compound  space group  theory  cell volume V [Å³]  number of atoms in the cell  volume per atom [Å³]
Nb3C4  Immm  rMS-RPBEl  145.6  14  10.40